DFT results

Within r2SCAN meta-GGA, CaSrSb in I4/mmm, No. 139 (remark: doubtful: differences from other cells or methods may come from unequal k-meshes, smearings or other settings) is found to have an orientation-averaged linear thermal expansion coefficient α<sub>L</sub>(300 K) of 21.15 ppm/K, an in-plane (⊥ c) coefficient of linear thermal expansion at 300 K of 27.63 ppm/K, a c-axis coefficient of thermal expansion (CTE) at 300 K of 8.195 ppm/K and a thermodynamic Grüneisen parameter γ<sub>th</sub> at 300 K of 1.702.